Computed values

Task: estimate the EAM (force field) result for Heusler AlCu2Zr.
Answer: volume of the unit cell 243.7 Å³ and number of atoms in the cell 16

Task: estimate the DFT-PBEsol result for the Tb-Pd-In compound Tb2Pd2In in P4/mbm, No. 127.
Answer: volume of the unit cell 213.2 Å³ and number of atoms in the cell 10

Q: What does AM05 give for SbF3 in Ama2, No. 40?
A: The unit-cell volume (16 atoms) is 290.9 Å³ and the volume per atom is 18.18 Å³.

Q: What does DFT-PBE give for Ti2MgB2O in Cmmm, No. 65?
A: The unit cell volume is 129.0 Å³ and the number of atoms in the cell is 12.

Q: What does DFT-r2SCAN give for PbSrTi2O6 (lead strontium titanium oxide) in P4/mmm, No. 123?
A: The unit cell volume (Z = 1) is 121.1 Å³ and the volume per atom is 12.11 Å³.

Task: estimate the PET-MAD-S 1.6+D3(BJ) (machine-learned potential) result for PtHf2S5Se in P3m1, No. 156.
Answer: unit cell volume 192.2 Å³ and number of formula units Z 1

Task: estimate the WC result for GaAl2As3 (gallium aluminum arsenide) in C222, No. 21.
Answer: cell volume V 551.3 Å³ and number of atoms in the cell 24

Q: What does r²SCAN+U+rVV10 give for CoWCl5 (cobalt tungsten chloride) in Cmme, No. 67?
A: The cell volume V (28 atoms) is 728.6 Å³.

Q: What does DFT-HSE06 give for MgHfPd2 in Fm-3m?
A: The unit cell volume (16 atoms) is 273.4 Å³ and the volume per atom is 17.09 Å³.

Task: estimate the DFT-r2SCAN result for alamosite (PbSiO3).
Answer: volume of the unit cell (Z = 12) 898.2 Å³

Q: What does DFT-PBEsol give for In4AlP2As3 in C2?
A: The cell volume is 515.1 Å³ and the number of formula units Z is 2.

Q: What does DFT-r2SCAN give for the Hf-Mn-Sn compound HfMn6Sn6 in P6/mmm, No. 191?
A: The unit cell volume (Z = 1) is 242.8 Å³.

Q: What does DFT-PBEsol give for the Al-W compound AlW2 in Fmmm, No. 69?
A: The unit cell volume (12 atoms) is 184.1 Å³.

Task: estimate the DFT-r2SCAN result for Sr2MgPd3Ga4 in P-4m2.
Answer: cell volume 207.1 Å³, number of atoms in the cell 10 and volume per atom 20.71 Å³

Task: estimate the PET-OMat-S (machine-learned potential) result for the Au-Ag-In-Sn compound Au4Ag3In3Sn2 in R3m, No. 160.
Answer: conventional cell volume (hexagonal axes, Z = 3) 854.9 Å³

Q: What does r²SCAN+D4 give for cuprite (Cu2O)?
A: The unit cell volume (6 atoms) is 75.74 Å³.